DFT results

crystal  space group  system  functional  result
NaCoNbS3  P21/m  -  r2SCAN  field gradient Vzz (Na) 0.62 ×10²¹ V/m²; field gradient's asymmetry (Na) 0.36; quadrupole coupling size (Na) 1.56 MHz; highest NQR line (Na) 0.797 MHz; field gradient Vzz (Co) 4.27 ×10²¹ V/m²; field gradient's asymmetry (Co) 0.55
triclinic Mn2MoSe4  P1  -  r2SCAN  magnetic moment 0.00 μB/atom
triclinic ZnIn2CrO6  P1  -  r²SCAN+U  field gradient Vzz (Zn) 4.87 ×10²¹ V/m²; field gradient's asymmetry (Zn) 0.22; quadrupole coupling size (Zn) 14.4 MHz; highest NQR line (Zn) 4.27 MHz; field gradient Vzz (Cr) -7.41 ×10²¹ V/m²; field gradient's asymmetry (Cr) 0.52
rhombohedral AgAsO3  R-3  -  r2SCAN  field gradient Vzz (Ag) -3.48 ×10²¹ V/m²; field gradient's asymmetry (Ag) 0.00; field gradient Vzz (As) 1.37 ×10²¹ V/m²; field gradient's asymmetry (As) 0.00; quadrupole coupling size (As) 10.3 MHz; highest NQR line (As) 5.15 MHz
tetragonal La5Ru2In  I4/mcm  ruthenium-99 Mössbauer spectra  r2SCAN  isomer shift against Ru metal (Ru) 0.21 mm/s; quadrupole coupling (Ru) -0.17 mm/s; field gradient Vzz (Ru) -2.18 ×10²¹ V/m²; field gradient's asymmetry (Ru) 0.89
MoCo2Zn2  Cmmm  -  r²SCAN with spin–orbit coupling  magnetic anisotropy constant 0.53 MJ/m³; magnetic anisotropy energy 0.11 meV per magnetic atom
trigonal Ba2MnF6  P-3m1  -  HSE06  theoretical band gap 5.93 eV
rhombohedral NbReS4  R3m  -  r²SCAN+D3(BJ)  density 6.217 g/cm³; mean distance to the nearest neighbour 2.425 Å; lattice constant a 3.288 Å; lattice constant c 34.86 Å; mean distance from the Re site to its 6 nearest neighbours 2.392 Å